Calculated properties

Q: What does HSE06+D3 give for tetragonal C$_4$H$_8$I$_4$Sn in P$\bar{4}$2$_1$c?
A: The conventional cell volume is 667.2 Å³ and the number of formula units Z is 2.

Q: What does DFT (PBEsol) give for Zr2GaBi3 in P-4m2?
A: The conventional cell volume (6 atoms) is 142.5 Å³.

Q: What does DFT (PBEsol) give for Ba3Sc2O7 in I4/mmm?
A: The conventional cell volume (24 atoms) is 368.4 Å³.

Task: estimate the DFT (PBEsol) result for tetragonal InNiAuMn in P4$_2$/mmc.
Answer: conventional cell volume (Z = 2) 122.1 Å³

Task: estimate the PET-OMat-S (machine-learned potential) result for cubic PbHf$_3$ in Pm$\bar{3}$n.
Answer: conventional cell volume (8 atoms) 179.8 Å³

Q: What does DFT (r2SCAN) give for BaCu2SnGe in I4mm?
A: The conventional cell volume (10 atoms) is 219.5 Å³ and the volume per atom is 21.95 Å³.

Task: estimate the r²SCAN+rVV10 result for LaSF in P4/nmm.
Answer: conventional cell volume (Z = 2) 113.2 Å³ and volume per atom 18.87 Å³

Q: What does DFT (r2SCAN) give for trigonal PtIr$_2$ in P$\bar{3}$m1?
A: The conventional cell volume (6 atoms) is 87.36 Å³.

Task: estimate the DFT (r2SCAN) result for cubic In$_3$S$_4$ in Fd$\bar{3}$m.
Answer: conventional cell volume 1350 Å³, number of formula units Z 8 and volume per atom 24.10 Å³

Task: estimate the DFT (PBE) result for In2GaN3 in P-3m1.
Answer: conventional cell volume (6 atoms) 71.29 Å³

Task: estimate the DFT (PBEsol) result for Ga4NP2As in P3m1.
Answer: conventional cell volume (Z = 1) 147.6 Å³

Q: What does DFT (PBEsol) give for orthorhombic Li$_5$NaH$_4$At$_2$ in C222?
A: The conventional cell volume (24 atoms) is 371.3 Å³.

Task: estimate the DFT (r2SCAN) result for rhombohedral HgCaO$_2$ in R$\bar{3}$m.
Answer: conventional cell volume (hexagonal axes) 206.9 Å³ and number of formula units Z 3

Task: estimate the rigid-ion Morse (force field) result for monoclinic SnMg$_4$SiO$_8$ in C2/m.
Answer: conventional cell volume 304.7 Å³ and number of atoms in the cell 28

Task: estimate the DFT (r2SCAN) result for orthorhombic Zn$_2$Gd in Imma.
Answer: conventional cell volume 241.1 Å³ and number of formula units Z 4

Q: What does r²SCAN+rVV10 give for monoclinic Ti$_2$SnS$_6$ in C2/m?
A: The conventional cell volume is 381.5 Å³ and the number of atoms in the cell is 18.